crystal; symmetry; method; result
Ba2Se6TiZr; Fm-3m, #225; MACE-MPA-0 (machine-learned potential); "volume of the unit cell 1105 Å³; number of formula units Z 4; volume per atom 27.63 Å³"
BiFeO4; I4_1/a, #88; PBEsol; "volume of the conventional unit cell 295.7 Å³; number of formula units Z 4"
ClF3Sn; P4/nmm, #129; r2SCAN+rVV10; "volume of the unit cell 180.9 Å³; number of atoms in the cell 10"
CaCuOTe; Pmmm, #47; PBE+D4; "volume of the conventional unit cell 90.05 Å³; number of atoms in the cell 4"
BiFrMgTe3; P2_1/m, #11; r2SCAN+rVV10; unit cell volume (12 atoms) 488.5 Å³
TlBiSe2; R-3m; optB88-vdW; "volume of the conventional unit cell (hexagonal axes) 372.5 Å³; number of atoms in the cell 12"
Ag5Lu4Zr; P4/mmm, #123; PET-OMat-S (machine-learned potential); "volume of the unit cell 220.7 Å³; number of formula units Z 1"
Ta3Zn; Pm-3n; PBEsol; unit-cell volume (8 atoms) 133.8 Å³